Calculated properties

NdTe(100) [Fm-3m]/MoSe2(0001) [P6_3/mmc] by r2SCAN+rVV10 → shortest interatomic distance across the interface 2.99 angstrom, interfacial dipole energy -1.38 eV